{"compound": "Ga₂AlN₃", "space_group": "Imm2", "system": "(1 3 2)-oriented surface, terminated by Ga₂AlN₃ over Ga₂AlN₃, from the bulk band edges", "method": "r2SCAN", "surface ionization energy [eV]": 6.17}
{"compound": "Pb₃Se₂Te", "space_group": "P3̄m1", "system": "(101̄0)-oriented surface, slab thickness = 11.4 Å", "method": "r²SCAN+rVV10", "surface ionization energy [eV]": 5.05}
{"compound": "DySBr", "space_group": "Pmmn", "system": "(001) surface, ending in Br over Dy, from the bulk band edges", "method": "r²SCAN+rVV10", "remark": "4f levels left out", "surface ionization energy [eV]": 7.14}
{"compound": "C₁₂H₁₆CuN₄O₄", "space_group": "P2₁/c", "system": "(0 1 0)-oriented surface, terminated by a half layer of H over H, H, H, O, CO, C, C₂H₃, C, N, CuC₂H₂N₂, N, C, C₂H₃, C, CO, O, H, H, H, 2 H and H, from the bulk band edges", "method": "r²SCAN+rVV10", "surface ionization energy [eV]": 4.69}
{"compound": "KBiTe₂", "space_group": "R3̄m", "system": "(101̄4)-oriented surface", "method": "r²SCAN+rVV10", "surface ionization energy [eV]": 4.85}
{"compound": "KRhTe₂", "space_group": "P3̄m1", "system": "(101̄0)-oriented surface, slab thickness = 14.1 Å", "method": "HSE03+SOC", "surface ionization energy [eV]": 3.95}
{"compound": "PtSnTe", "space_group": "P2₁3", "system": "(1 1 0)-oriented surface, terminated by a half layer of Sn over Pt₂SnTe, from the bulk band edges", "method": "r2SCAN", "surface ionization energy [eV]": 4.64}
{"compound": "ZnInGaTeSe₃", "space_group": "P1", "system": "(0 0 1)-oriented surface, terminated by a half layer of Te over Se, from the bulk band edges", "method": "r²SCAN+rVV10", "surface ionization energy [eV]": 6.08}
{"compound": "BaSr3Ti4O12", "space_group": "P4/mmm", "system": "(101) surface, ending in O (out of SrO) over TiO (out of TiO2), O (out of SrO), TiO (out of TiO2) and BaO, from the bulk band edges", "method": "HSE06", "surface ionization energy [eV]": 7.30}
{"compound": "Ca₂TiO₄", "space_group": "Fddd", "system": "(0 1 0)-oriented surface, terminated by 2 O over Ca, from the bulk band edges", "method": "r2SCAN", "surface ionization energy [eV]": 6.95}
{"compound": "Ca₂CrSbO₆", "space_group": "P2₁/c", "system": "(0 1 0)-oriented surface, terminated by 2 O over Ca, from the bulk band edges", "method": "r²SCAN+U", "surface ionization energy [eV]": 5.95}
{"compound": "La₂Ti₂SiO₉", "space_group": "C2/m", "system": "(0 1 0)-oriented surface, terminated by Ti (out of TiO₄) over 4 O (out of TiO₄) and O, from the bulk band edges", "method": "HSE06", "surface ionization energy [eV]": 7.67}